DFT results

Calculations on MnO6Sr2Zr (Fm-3m) with r²SCAN+U yield a volume of the unit cell of 496.4 Å³ and a number of atoms in the cell of 40. With SevenNet-0 (machine-learned potential), we obtain for Ba2N5Zr2 (P4/mmm) a volume of the unit cell of 164.2 Å³ and a number of atoms in the cell of 9. With LDA, we obtain for CoRhSi4 (I422) a volume of the unit cell of 153.4 Å³, a number of atoms in the cell of 12 and a volume per atom of 12.79 Å³. Calculations on NaS2Tm (R-3m) with PBEsol yield a volume of the unit cell (hexagonal axes) of 259.4 Å³ and a number of atoms in the cell of 12. With PBEsol, we obtain for CHfNTa (P3m1) a volume of the unit cell of 46.18 Å³, a number of atoms in the cell of 4 and a volume per atom of 11.54 Å³. With CHGNet 0.3.0 (machine-learned potential), we obtain for SrCa2LaNi (P4/mmm) a volume of the unit cell of 184.0 Å³, a number of formula units Z of 1 and a volume per atom of 36.80 Å³. Calculations on NbO5P (P4mm) with r²SCAN yield a volume of the unit cell of 170.2 Å³, a number of atoms in the cell of 14 and a volume per atom of 12.16 Å³. With r²SCAN, we obtain for Co2In5Zn (P42/m) a volume of the unit cell (16 atoms) of 313.6 Å³. Calculations on IrPdZr6 (I4/mmm) with PET-OMat-S (machine-learned potential) yield a volume of the unit cell (16 atoms) of 329.4 Å³. With r²SCAN, we obtain for Al2Te6Zn3 (R3) a volume of the unit cell (hexagonal axes) of 1003 Å³ and a number of formula units Z of 3. Calculations on V3Zn (P4/mmm) with BEEF-vdW yield a volume of the unit cell of 55.02 Å³ and a number of atoms in the cell of 4. With SevenNet-l3i5 (machine-learned potential), we obtain for YSc3In4 (I4/mmm) a volume of the unit cell (16 atoms) of 378.9 Å³. Calculations on C17H16O3 (P-1) with r²SCAN+rVV10 yield a volume of the unit cell (72 atoms) of 657.4 Å³. With PET-MAD-S 1.6 (machine-learned potential), we obtain for CdF4Mg (P4/mmm) a volume of the unit cell of 69.06 Å³, a number of formula units Z of 1 and a volume per atom of 11.51 Å³. With r²SCAN+rVV10, we obtain for Bi2Te3 (C2/m) a volume of the unit cell of 693.4 Å³, a number of formula units Z of 4 and a volume per atom of 34.67 Å³. With MACE-MPA-0 (machine-learned potential), we obtain for Pb2ZrHfO6 (Amm2) a volume of the unit cell of 297.5 Å³ and a number of formula units Z of 2.